Calculations on monoclinic Al4CoRh2Pt [C2/m] with DFT (r2SCAN) (remark: doubtful: the cells may differ in a second way, such as a distortion that only some of them made, so their differences needn't come from the stated change) yield a lattice constant a of 7.508 Å, a lattice constant b of 4.062 Å and a lattice constant c of 7.531 Å.